DFT results

Q: What does DFT (r2SCAN) give for CuNiO3 (space group Cmmm)?
A: The cell volume V is 185.8 Å³ and the number of formula units Z is 4.

Q: What does rev-vdW-DF2 give for SbBN₂ (space group #187)?
A: The cell volume V (4 atoms) is 48.46 Å³.